Simulation summary

With PBEsol, we obtain for BaMgO₂ (#129) a volume of the conventional unit cell (8 atoms) of 119.0 Å³ and a volume per atom of 14.87 Å³.
With r2SCAN+rVV10, we obtain for NaSrBiBr₆ (#163) a cell volume (18 atoms) of 613.1 Å³.
With r2SCAN, we obtain for TaNb₂VO₁₀ (#6) a cell volume V (Z = 1) of 185.5 Å³.
Calculations on MgCdTe₂ (#43) with PET-OMat-S+D3(BJ) (machine-learned potential) yield a conventional cell volume (32 atoms) of 1082 Å³ and a volume per atom of 33.82 Å³.
With r2SCAN, we obtain for SmO(OH) (#11) a unit cell volume (8 atoms) of 95.84 Å³ and a volume per atom of 11.98 Å³.
Calculations on Zn₂GeO₄ (#122) with rigid-ion Morse (force field) yield a conventional cell volume (28 atoms) of 337.3 Å³.
With r2SCAN, we obtain for Au₃NbTe₄ (#215) a cell volume (8 atoms) of 247.7 Å³ and a volume per atom of 30.96 Å³.
Calculations on Pb₂MgS₂Se (#139) with PET-MAD-S 1.6 (machine-learned potential) yield a cell volume V of 299.5 Å³ and a number of formula units Z of 2.
With r2SCAN+rVV10, we obtain for Bi₂SiTe₅ (#1) a unit cell volume of 2728 Å³, a number of atoms in the cell of 80 and a volume per atom of 34.10 Å³.
Calculations on Li₉Cr₂F₁₅ (#147) with r2SCAN+U yield a conventional cell volume (Z = 1) of 244.9 Å³.
With r2SCAN, we obtain for Ta₄Ge (#5) a cell volume V (Z = 32) of 2803 Å³.
With HSE06, we obtain for MnRu₅Sn₆ (#12) a unit-cell volume of 469.9 Å³ and a number of formula units Z of 2.
With r2SCAN+U, we obtain for Li₂Mn(O₂)₃ (#148) a unit cell volume (hexagonal axes) of 261.4 Å³ and a number of formula units Z of 3.
With HSE06, we obtain for Ta₄CoW₅ (#123) a unit-cell volume of 161.9 Å³ and a number of formula units Z of 1.
With r2SCAN+rVV10, we obtain for Nb5GaSn2 (I4/mcm) a unit cell volume (Z = 4) of 583.7 Å³.
Calculations on Ba-I with r2SCAN yield a volume of the conventional unit cell of 130.3 Å³ and a number of atoms in the cell of 2.
With PBEsol, we obtain for ScPd₄Au (#216) a cell volume of 389.2 Å³, a number of atoms in the cell of 24 and a volume per atom of 16.21 Å³.
Calculations on LaYPd2In4 (Amm2) with r2SCAN yield a volume of the conventional unit cell of 367.1 Å³ and a number of formula units Z of 2.
With WC, we obtain for FeCu (#123) a conventional cell volume (6 atoms) of 68.29 Å³.
With r2SCAN, we obtain for V₂AlC (#166) a conventional cell volume (hexagonal axes, 12 atoms) of 145.1 Å³ and a volume per atom of 12.09 Å³.
Calculations on AuThN (#166) with r2SCAN+rVV10 yield a unit-cell volume (hexagonal axes) of 371.2 Å³, a number of formula units Z of 6 and a volume per atom of 20.62 Å³.
With r2SCAN, we obtain for La2Co2Al (C2/c) a conventional cell volume (Z = 4) of 417.0 Å³ and a volume per atom of 20.85 Å³.
With MACE-MPA-0 (machine-learned potential), we obtain for Lu₆NbO₁₂ (#148) a unit cell volume (hexagonal axes) of 733.6 Å³ and a number of atoms in the cell of 57.
Calculations on AcAg₂BSe₃S (#1) with vdW-DF2 yield a conventional cell volume (Z = 1) of 198.5 Å³.
Calculations on InAlPAs (#156) with r2SCAN yield a unit cell volume of 96.94 Å³ and a number of atoms in the cell of 4.
Calculations on Zn₂InSbO₆ (#146) with r2SCAN yield a unit cell volume (hexagonal axes, Z = 3) of 339.9 Å³.
Calculations on InGaAlSb₃ (#156) with RPBE yield a unit-cell volume of 198.4 Å³ and a number of atoms in the cell of 6.
With r2SCAN, we obtain for FeCo3Ni3 (I4mm) a volume of the conventional unit cell (Z = 2) of 151.2 Å³.
Calculations on Ba2Pt2Pd2As3 (I-4m2) with HSE12s yield a volume of the conventional unit cell of 394.8 Å³ and a number of formula units Z of 2.
Calculations on Ag₂IrCl₆ (#148) with r2SCAN+D3(BJ)-ATM yield a volume of the unit cell (hexagonal axes) of 610.1 Å³, a number of atoms in the cell of 27 and a volume per atom of 22.60 Å³.
With MACE-MPA-0 (machine-learned potential), we obtain for Sc₄FeCu₃ (#47) a unit cell volume of 134.4 Å³, a number of atoms in the cell of 8 and a volume per atom of 16.79 Å³.
With HSE06, we obtain for NiMnIn2O6 (P21/c) a volume of the unit cell of 206.6 Å³, a number of formula units Z of 2 and a volume per atom of 10.33 Å³.